compound, symmetry, theory, remark, result
tetragonal Pb2MnO4, P-421c, RPBE, in its own antiferromagnetic order, magnetic moment 0.00 μB per formula unit
orthorhombic ZnCrO4, Cmcm, r2SCAN, -, net magnetic moment 0.00 μB/formula unit
tetragonal UAl4C4, I4/m, r2SCAN, -, net magnetic moment per formula unit 0.00 μB
monoclinic BeCN2, P21/c, r²SCAN+rVV10, -, net moment per formula unit 0.00 μB
tetragonal NiMnTeO6, P42nm, r²SCAN+U, -, magnetic moment per formula unit 5.00 μB
monoclinic LiLu2RuO6, P21/c, HSE06, other calculations of this phase find no net moment, total magnetic moment 3.0 μB per formula unit
monoclinic CdFeBr4, C2/m, rVV10, another spin order may be lower, magnetic moment 4.00 μB per formula unit
MnVS4, Cmmm, LDA, another spin order may be lower, net moment per formula unit 1.35 μB
CsK3Mn2F12, P-4m2, PBE+U, another spin order may be lower, magnetic moment 5.99 μB per formula unit
rhombohedral Co3Mn2S2, R-3m, PBEsol, another spin order may be lower, net magnetic moment 7.33 μB/formula unit
monoclinic SiAs2, Cm, r²SCAN+rVV10, -, net moment 0.00 μB/formula unit
rhombohedral Sc2CuAl3, R-3m, r2SCAN, -, magnetic moment 0.00 μB per formula unit